Calculated properties

MgO2 (I4/mcm, no. 140) by r2SCAN, harmonic, at constant volume -> harmonic heat capacity at 298 K by r2SCAN 53.7 J/(mol K)
V6Mn5Ge (Immm, no. 71) by r2SCAN meta-GGA -> energy above hull 39 meV/atom, cohesive energy 4.23 eV/atom, states at Fermi level 0.69 per eV per atom, unenhanced Sommerfeld coefficient 19.6 mJ/(mol K²), density 6.62 g/cm³
ZrZnGa2 (P4/mmm, no. 123) by r2SCAN meta-GGA -> energy above hull 0.0 meV/atom, cohesive energy 3.74 eV/atom, states at Fermi level 0.22 per eV per atom, unenhanced Sommerfeld coefficient 2.12 mJ/(mol K²), density 7.44 g/cm³
Ti2PtSi2 (P4/mbm, no. 127) by r2SCAN meta-GGA -> energy above hull 21 meV/atom, cohesive energy 5.82 eV/atom, states at Fermi level 0.59 per eV per atom, unenhanced Sommerfeld coefficient 6.95 mJ/(mol K²), density 7.84 g/cm³, formation energy with spin-orbit coupling -0.935 eV/atom
Sr4MgTi3O12 (Im-3m, no. 229) by r2SCAN meta-GGA -> energy above hull 81 meV/atom, cohesive energy 5.97 eV/atom, states at Fermi level 0.36 per eV per atom, unenhanced Sommerfeld coefficient 17.0 mJ/(mol K²), density 4.84 g/cm³
β-Cr2N(10-10), thickness t = 4.1 Å by PBEsol+DMFT -> electronic heat capacity coefficient γ 20.274 mJ/(mol K²)
CrAuSn4 (P4/mcc) by r2SCAN meta-GGA -> energy above hull 89 meV/atom, cohesive energy 3.29 eV/atom, states at Fermi level 0.39 per eV per atom, unenhanced Sommerfeld coefficient 5.58 mJ/(mol K²), density 8.86 g/cm³, formation energy with spin-orbit coupling 0.040 eV/atom
Sr3Pt2Ge4 (C2/m, no. 12) by r2SCAN meta-GGA -> energy above hull 75 meV/atom, cohesive energy 4.39 eV/atom, states at Fermi level 0.39 per eV per atom, unenhanced Sommerfeld coefficient 8.28 mJ/(mol K²), density 7.32 g/cm³, formation energy with spin-orbit coupling -0.799 eV/atom
TbWC2 (Pnma, no. 62) by r2SCAN meta-GGA (remark: 4f levels left out) -> energy above hull 5 meV/atom, states at Fermi level 0.28 per eV per atom, unenhanced Sommerfeld coefficient 2.64 mJ/(mol K²), density 11.62 g/cm³, formation energy with spin-orbit coupling -0.372 eV/atom
Y2PtCu3Ge4 (P-4m2) by r2SCAN meta-GGA -> energy above hull 50 meV/atom, cohesive energy 4.71 eV/atom, states at Fermi level 0.31 per eV per atom, unenhanced Sommerfeld coefficient 7.3 mJ/(mol K²), density 8.26 g/cm³, formation energy with spin-orbit coupling -0.597 eV/atom
TiMo3SSe7 (Pm) by PBEsol+DMFT -> electronic heat capacity coefficient γ 9.58 mJ/(mol K²)
AgNiGaF6 (P-31c, no. 163) by r2SCAN+U -> isochoric heat capacity (50 K) 45.0 J/(mol K), isochoric heat capacity (100 K) 95.4 J/(mol K), isochoric heat capacity (200 K) 161.1 J/(mol K), isochoric heat capacity (298 K) 189.9 J/(mol K), isochoric heat capacity (600 K) 215.1 J/(mol K), isochoric heat capacity (1000 K) 220.5 J/(mol K)
Ba5In2Sb6 (Pbam) by r2SCAN, harmonic -> vibrational entropy at 298 K by r2SCAN 632 J/(mol K), highest phonon at Γ without the LO shift by r2SCAN 170 cm⁻¹, most imaginary phonon (negative, or 0 if there is none) by r2SCAN 0 cm⁻¹, lowest optical phonon at Γ (negative if imaginary) by r2SCAN 32 cm⁻¹, mean phonon frequency by r2SCAN 88 cm⁻¹, zero-point energy by r2SCAN 16.4 meV per atom
Fe7Nb(PO4)12 (P1, no. 1) by r2SCAN+U -> energy above hull 155 meV/atom, states at Fermi level 0.24 per eV per atom, unenhanced Sommerfeld coefficient 37.4 mJ/(mol K²), density 3.06 g/cm³
PtNi6Au (P4/mmm, no. 123) by PBEsol+DMFT -> electronic heat capacity coefficient γ 101.60 mJ/(mol K²)
HfSn2SiO8 (Cmm2, no. 35) by r2SCAN meta-GGA -> lowest optical phonon at the zone centre (negative if imaginary) 104.8 cm⁻¹, mean linear thermal expansion coefficient at 300 K 3.464 10⁻⁶/K, mean Grüneisen parameter at 300 K 0.907, heat capacity at constant pressure at 300 K 213.6 J/(mol K), entropy at 298.15 K 189.5 J/(mol K)
K2PtH4 (P4_2/mnm, no. 136) by r2SCAN meta-GGA -> isochoric heat capacity (50 K) 42.7 J/(mol K), isochoric heat capacity (100 K) 65.8 J/(mol K), isochoric heat capacity (200 K) 86.8 J/(mol K), isochoric heat capacity (298 K) 102.9 J/(mol K), isochoric heat capacity (600 K) 134.4 J/(mol K), isochoric heat capacity (1000 K) 154.0 J/(mol K)
Ca4Ag2ZnGa (R-3m, no. 166) by r2SCAN meta-GGA -> energy above hull 42 meV/atom, cohesive energy 2.61 eV/atom, states at Fermi level 0.47 per eV per atom, unenhanced Sommerfeld coefficient 8.88 mJ/(mol K²), density 4.30 g/cm³
TiMo (Cmmm, no. 65) by r2SCAN meta-GGA -> energy above hull 72 meV/atom, cohesive energy 5.20 eV/atom, states at Fermi level 1.13 per eV per atom, unenhanced Sommerfeld coefficient 5.34 mJ/(mol K²), density 7.43 g/cm³
Ni5RhIn3Sn3 (Pmm2) by r2SCAN meta-GGA -> energy above hull 34 meV/atom, cohesive energy 4.06 eV/atom, states at Fermi level 0.52 per eV per atom, unenhanced Sommerfeld coefficient 14.8 mJ/(mol K²), density 8.70 g/cm³, formation energy with spin-orbit coupling -0.255 eV/atom
full-Heusler HfNi2Sn (Fm-3m, no. 225) by PBEsol+DMFT -> electronic heat capacity coefficient γ 5.040 mJ/(mol K²); vs measured: Sommerfeld coefficient 6.36 mJ/(mol K²) (Heusler)
RuBi2O6 (C2/m, no. 12), +0.8% (100) biaxial strain by PBEsol+DMFT -> electronic heat capacity coefficient γ 6.381 mJ/(mol K²)
Mg3Co2Ga (Fd-3m) by r2SCAN meta-GGA -> energy above hull 52 meV/atom, cohesive energy 2.97 eV/atom, states at Fermi level 0.40 per eV per atom, unenhanced Sommerfeld coefficient 5.58 mJ/(mol K²), density 4.53 g/cm³
BaPbTiNbO6 (I4/mmm), at 3 GPa by PBEsol+DMFT -> electronic heat capacity coefficient γ 8.19 mJ/(mol K²)
Ti2V2CN3 (Cmmm, no. 65), ε_[001] = +1.2%, uniaxial by PBEsol+DMFT -> electronic heat capacity coefficient γ 14.464 mJ/(mol K²)
MgZrNi2Sb2 (I-42d, no. 122) by r2SCAN meta-GGA -> isochoric heat capacity (50 K) 31.8 J/(mol K), isochoric heat capacity (100 K) 88.2 J/(mol K), isochoric heat capacity (200 K) 129.0 J/(mol K), isochoric heat capacity (298 K) 139.8 J/(mol K), isochoric heat capacity (600 K) 147.0 J/(mol K), isochoric heat capacity (1000 K) 148.8 J/(mol K)
Ca3Mo2Si3O12 (Ia-3d, no. 230) by r2SCAN+U -> vibrational entropy (50 K) 10 J/(mol K), vibrational entropy (100 K) 58 J/(mol K), vibrational entropy (200 K) 188 J/(mol K), vibrational entropy (298 K) 310 J/(mol K), vibrational entropy (600 K) 592 J/(mol K), vibrational entropy (1000 K) 828 J/(mol K)
CsCu4Cl7 (Pmn21) by r2SCAN+U+rVV10 -> energy above hull 15 meV/atom, states at Fermi level 0.14 per eV per atom, unenhanced Sommerfeld coefficient 4.0 mJ/(mol K²), density 3.71 g/cm³
Sr2Pd3PtAl4 (P-4m2, no. 115) by r2SCAN meta-GGA -> energy above hull 37 meV/atom, cohesive energy 4.43 eV/atom, states at Fermi level 0.49 per eV per atom, unenhanced Sommerfeld coefficient 11.7 mJ/(mol K²), density 6.62 g/cm³, formation energy with spin-orbit coupling -0.824 eV/atom
Sr2MoRhO6 (R-3) by PBEsol+DMFT -> electronic heat capacity coefficient γ 37.78 mJ/(mol K²)
SrLaCu10 (Pmmm, no. 47) by r2SCAN meta-GGA -> energy above hull 1 meV/atom, cohesive energy 3.82 eV/atom, states at Fermi level 0.47 per eV per atom, unenhanced Sommerfeld coefficient 13.3 mJ/(mol K²), density 7.66 g/cm³
Sc4CoPd2 (R-3m, no. 166) by r2SCAN meta-GGA -> energy above hull 91 meV/atom, cohesive energy 4.71 eV/atom, states at Fermi level 0.49 per eV per atom, unenhanced Sommerfeld coefficient 8.05 mJ/(mol K²), density 5.59 g/cm³